ThCoCl6 (C2/c) | r2SCAN+U+rVV10 | unit-cell volume: 3978 Å³ | number of formula units Z: 20
Ga3Zn2Sr (P6/mmm) | PET-OMat-S (machine-learned potential) | unit-cell volume: 122.6 Å³ | number of formula units Z: 1
Ba24Ge7O40C (I-4m2) | r2SCANh | unit-cell volume: 2448 Å³ | number of formula units Z: 2 | volume per atom: 17.00 Å³
half-Heusler CoZrSb | PET-OMat-S (machine-learned potential) | unit-cell volume (12 atoms): 226.5 Å³
Fe2PtPd3Ir2 (Pmmm) | PET-OMat-S (machine-learned potential) | unit-cell volume: 115.5 Å³ | number of atoms in the cell: 8
PtHfSe2Te2 (Pm) | LDA | unit-cell volume (6 atoms): 143.7 Å³
caesium hydride (P6_3/mmc) | r2SCAN+D4 | unit-cell volume: 121.6 Å³ | number of formula units Z: 2
zinc-blende indium mononitride | TPSS | unit-cell volume (Z = 4): 128.2 Å³
cobalt monogermanide (F-43m) | LAK | unit-cell volume (Z = 4): 152.2 Å³
TaLi7O6 (R3) | r²SCAN | unit-cell volume (hexagonal axes, Z = 3): 383.9 Å³ | volume per atom: 9.140 Å³
B2NAs (R3m) | GGA-PBE | unit-cell volume (hexagonal axes, Z = 3): 119.2 Å³ | volume per atom: 9.934 Å³
CdSnO3 (R-3c) | GGA-PBEsol | unit-cell volume (hexagonal axes, Z = 6): 371.7 Å³
Ta7Cr (I4/mmm) | GGA-PBEsol | unit-cell volume (Z = 2): 270.1 Å³
Y2Ge2O7 (P21/c) | r²SCAN | unit-cell volume (Z = 2): 307.6 Å³
Ga6Se5S (P3m1) | rVV10 | unit-cell volume (12 atoms): 300.8 Å³
WCTe (Cmc2_1) | PBE+D3(BJ) | unit-cell volume: 197.5 Å³ | number of formula units Z: 4
In2Sr2Si2PN5 (P1) | GGA-PBEsol | unit-cell volume (12 atoms): 189.0 Å³ | volume per atom: 15.75 Å³
In3BP4 (R3m) | HISS | unit-cell volume (hexagonal axes, 24 atoms): 522.5 Å³
4H-cadmium diiodide (P6_3mc) | PET-MAD-S 1.6+D3(BJ) (machine-learned potential) | unit-cell volume (Z = 2): 213.3 Å³
WC-type NbN (P-6m2) | LDA | unit-cell volume: 20.99 Å³ | number of atoms in the cell: 2 | volume per atom: 10.49 Å³
Ni2IrCoTi4Si4 (Pm) | MACE-MPA-0 (machine-learned potential) | unit-cell volume (Z = 1): 163.2 Å³
cupric iodate (P2_1) | r²SCAN | unit-cell volume: 264.2 Å³ | number of atoms in the cell: 18 | volume per atom: 14.68 Å³
ZnHgO2 (P3m1) | GGA-PBEsol | unit-cell volume: 169.6 Å³ | number of formula units Z: 3
Tl5Lu3 (Cmcm) | r²SCAN | unit-cell volume (32 atoms): 816.6 Å³ | volume per atom: 25.52 Å³
SnSi4Ge5 (I-4) | r²SCAN | unit-cell volume: 450.9 Å³ | number of atoms in the cell: 20
GaZnAsS (R3m) | optB86b-vdW | unit-cell volume (hexagonal axes, 12 atoms): 258.5 Å³
VCrCa2O6 (Ima2) | r2SCAN+U | unit-cell volume (Z = 4): 446.0 Å³
ZrErSbO5 (P2_1/c) | r2SCAN+rVV10 | unit-cell volume: 867.8 Å³ | number of formula units Z: 8 | volume per atom: 13.56 Å³
Ge4Se3S (R3m) | r²SCAN | unit-cell volume (hexagonal axes): 558.0 Å³ | number of formula units Z: 3 | volume per atom: 23.25 Å³
orthorhombic tridymite (SiO2) (C2221) | BKS (force field) | unit-cell volume: 355.4 Å³ | number of formula units Z: 8
Pb7Ge5O16 (Pm) | GGA-PBEsol | unit-cell volume: 471.0 Å³ | number of atoms in the cell: 28
MgSnO2 (P4mm) | PBE+D3(BJ) | unit-cell volume: 203.5 Å³ | number of formula units Z: 3 | volume per atom: 16.96 Å³